Computed values

| crystal | symmetry | method | result |
|---|---|---|---|
| CaSnBi2O8 | Cmm2 | r2SCAN | unit-cell volume 329.1 Å³; number of atoms in the cell 24 |
| Sc4SSe5 | C2/m | PET-OMAD-S (machine-learned potential) | unit-cell volume 453.3 Å³; number of formula units Z 2 |